According to HSE06, NdZnSbO (P4/nmm) has a undoped conductivity over relaxation time (a, 600 K) of 0.0058 ×10¹⁸ per Ω m s, a undoped conductivity over relaxation time (a, 900 K) of 0.14 ×10¹⁸ per Ω m s, a undoped conductivity over relaxation time (c, 600 K) of 0.00043 ×10¹⁸ per Ω m s and a undoped conductivity over relaxation time (c, 900 K) of 0.0090 ×10¹⁸ per Ω m s.

According to r²SCAN with spin–orbit coupling, chalcopyrite InGaSb2 (remark: The undoped crystal's own electrons and holes change the coefficient by 10 μV/K or more up to 10¹⁸ per cm³ at 300 K, up to 10¹⁹ at 600 K and up to 10¹⁹ at 900 K, and the second set's often at heavier doping and lower temperature too. Those values, of which some even have their sign reversed, hang on the gap, and on giving electrons and holes the same relaxation time. r2SCAN usually makes a gap too narrow. HSE06 gives these bands a gap of 0.39 eV) has a undoped conductivity over relaxation time (a, 300 K) of 0.16 ×10¹⁸ per Ω m s, a undoped conductivity over relaxation time (a, 600 K) of 0.59 ×10¹⁸ per Ω m s, a undoped conductivity over relaxation time (a, 900 K) of 1.3 ×10¹⁸ per Ω m s, a undoped conductivity over relaxation time (c, 300 K) of 0.16 ×10¹⁸ per Ω m s, a undoped conductivity over relaxation time (c, 600 K) of 0.59 ×10¹⁸ per Ω m s and a undoped conductivity over relaxation time (c, 900 K) of 1.3 ×10¹⁸ per Ω m s.

According to HSE06 with spin–orbit coupling, MgGeSe2 (P-3m1) has a undoped conductivity over relaxation time (a, 900 K) of 0.0027 ×10¹⁸ per Ω m s and a undoped conductivity over relaxation time (c, 900 K) of 0.0024 ×10¹⁸ per Ω m s.

At the HSE06 with spin–orbit coupling level, BaLaAuTe2Se (Cmcm) shows a undoped conductivity over relaxation time (a, 600 K) of 1.3e-05 ×10¹⁸ per Ω m s, a undoped conductivity over relaxation time (a, 900 K) of 0.0019 ×10¹⁸ per Ω m s, a undoped conductivity over relaxation time (b, 600 K) of 6.5e-06 ×10¹⁸ per Ω m s, a undoped conductivity over relaxation time (b, 900 K) of 0.0010 ×10¹⁸ per Ω m s, a undoped conductivity over relaxation time (c, 600 K) of 4.4e-06 ×10¹⁸ per Ω m s and a undoped conductivity over relaxation time (c, 900 K) of 0.00064 ×10¹⁸ per Ω m s.